DFT results

1L-GeSe supported on Re (0001) was studied in r²SCAN+rVV10 (remark: the sheet didn't stay whole), where its unrelaxed work of separation W_sep equals 2.45 J m⁻², its interlayer spacing at the contact equals 2.35 Å, its contact work function equals 5.04 eV and its vacuum level shift on adding the 2D layer equals -0.650 eV.
Within r²SCAN+rVV10, monolayer PdSe2 on Cr(100) (remark: the sheet didn't stay whole) is found to have an unrelaxed work of separation W_sep of 5.845 J m⁻², an interlayer spacing at the contact of 1.382 Å, a contact work function of 4.129 eV and a vacuum level shift on adding the 2D layer of 1.364 eV.
Within r²SCAN+rVV10, 1L-α-In2Se3 (octahedral In down) supported on PtTe is found to have an unrelaxed work of separation W_sep of 0.372 J m⁻², an interlayer spacing at the contact of 3.086 Å, a contact work function of 4.769 eV and a vacuum level shift on adding the 2D layer of -0.844 eV.
1L-GaSe supported on Td-MoTe2 was studied in r²SCAN+rVV10, where its unrelaxed work of separation W_sep equals 0.229 J m⁻², its interlayer spacing at the contact equals 3.55 Å, its contact work function equals 4.55 eV and its vacuum level shift on adding the 2D layer equals 0.00848 eV.
monolayer WSSe (S side down) on TiSe2 was studied in r²SCAN+rVV10, where its unrelaxed work of separation W_sep equals 0.278 J m⁻², its interlayer spacing at the contact equals 3.37 Å, its contact work function equals 5.52 eV and its vacuum level shift on adding the 2D layer equals -0.819 eV.
1L-BiOI supported on NbS2 was studied in r²SCAN+rVV10, where its unrelaxed work of separation W_sep equals 0.241 J m⁻², its interlayer spacing at the contact equals 3.47 Å, its contact work function equals 6.30 eV and its vacuum level shift on adding the 2D layer equals -0.210 eV.
1L-WSi2N4 supported on NiSi2 (111) was studied in r²SCAN+rVV10, where its unrelaxed work of separation W_sep equals 0.318 J m⁻², its interlayer spacing at the contact equals 3.35 Å, its contact work function equals 4.67 eV and its vacuum level shift on adding the 2D layer equals -0.314 eV.
Within r²SCAN+rVV10, 1L-GeS supported on Pd (100) (remark: the sheet didn't stay whole) is found to have an unrelaxed work of separation W_sep of 3.173 J m⁻², an interlayer spacing at the contact of 1.75 Å, a contact work function of 5.170 eV and a vacuum level shift on adding the 2D layer of -0.844 eV.